r²SCAN, quasi-harmonic to first order, at constant pressure, with the electrons' part, if any run on BiSc3Te2 (R-3m) finished: heat capacity at constant pressure at 300 K by r2SCAN = 148.8 J/(mol K)
r²SCAN, quasi-harmonic to first order, at constant pressure, with the electrons' part, if any run on alpha-yttrium pyrosilicate (Y2Si2O7) finished: heat capacity at constant pressure at 300 K by r2SCAN = 188 J/(mol K)
r²SCAN, quasi-harmonic to first order, at constant pressure, with the electrons' part, if any run on Cu2AlBS4 (I-4) finished: heat capacity at constant pressure at 300 K by r2SCAN = 166.4 J/(mol K)
r²SCAN, quasi-harmonic to first order, at constant pressure, with the electrons' part, if any run on MgZnSn2O6 (R3) finished: heat capacity at constant pressure at 300 K by r2SCAN = 193 J/(mol K)
r²SCAN, quasi-harmonic to first order, at constant pressure, with the electrons' part, if any run on CdGa4As4S (R3m) finished: heat capacity at constant pressure at 300 K by r2SCAN = 233 J/(mol K)
r²SCAN, quasi-harmonic to first order, at constant pressure, with the electrons' part, if any run on Zr3Ni6Al2 (Im-3m) finished: heat capacity at constant pressure at 300 K by r2SCAN = 261 J/(mol K)
r²SCAN, quasi-harmonic to first order, at constant pressure, with the electrons' part, if any run on Ca2YTh3Sb6 (C2/m) finished: heat capacity at constant pressure at 300 K by r2SCAN = 296 J/(mol K)
r²SCAN, quasi-harmonic to first order, at constant pressure, with the electrons' part, if any run on diamond cubic silicon (Si) finished: heat capacity at constant pressure at 300 K by r2SCAN = 19.8 J/(mol K) [lab value: heat capacity = 19.9 J/(mol K) (300 K, listed as cv)]
r²SCAN, quasi-harmonic to first order, at constant pressure, with the electrons' part, if any run on ScAuGe (P6_3mc) finished: heat capacity at constant pressure at 300 K by r2SCAN = 73.2 J/(mol K)
r²SCAN, quasi-harmonic to first order, at constant pressure, with the electrons' part, if any run on LN-type zinc metastannate (ZnSnO3) finished: heat capacity at constant pressure at 300 K by r2SCAN = 98.5 J/(mol K)
r²SCAN, quasi-harmonic to first order, at constant pressure, with the electrons' part, if any run on Ti2MoCu (Fm-3m) finished: heat capacity at constant pressure at 300 K by r2SCAN = 96.0 J/(mol K)
r²SCAN+rVV10, quasi-harmonic to first order, at constant pressure, with the electrons' part, if any run on Cs2NaVO4 (P21/m) finished: heat capacity at constant pressure at 300 K by r2SCAN = 168.0 J/(mol K)